Calculated properties

Task: estimate the r2SCAN+SOC result for SrMgVF6 (P-31c).
Answer: V orbital moment for magnetization along the c axis -0.027 μ_B and V orbital magnetic moment (spin quantization axis along [1 −1 0]) -0.025 μ_B

Q: What does r2SCAN+SOC give for Y2CoS (Cmcm)?
A: The Co orbital moment for magnetization along the c axis is 0.054 μ_B and the orbital contribution to the Co magnetic moment with spins oriented along the a axis is 0.056 μ_B.